First-principles data

Task: estimate the DFT (r2SCAN) result for LaNi2Rh (space group R-3m, No. 166).
Answer: total magnetic moment per formula unit 1.0 μB

Task: estimate the DFT (r2SCAN) result for MnTcO4 (space group Pnc2).
Answer: net moment per formula unit 0.00 μB

Q: What does DFT-PBE give for Li2BaTe2 (space group P-3m1, No. 164)?
A: The total magnetic moment is 0.00 μB/formula unit.

Task: estimate the r²SCAN+rVV10 result for Ag2ZrI6 (space group R-3, No. 148).
Answer: total magnetic moment 0.00 μB per formula unit

Q: What does DFT-PBE give for FeMn3Si4 (space group R3)?
A: The total magnetic moment is 2.93 μB per formula unit.

Task: estimate the r²SCAN+rVV10 result for Ca2GdRuO6 (space group C2/m, No. 12).
Answer: net moment per formula unit 0.00 μB

Q: What does DFT (r2SCAN) give for Ag3PdGaO4 (space group P21/m, No. 11)?
A: The total magnetic moment is 0.00 μB per formula unit.

Task: estimate the optB88-vdW result for infinite-layer LaNiO2.
Answer: total magnetic moment 0.00 μB per formula unit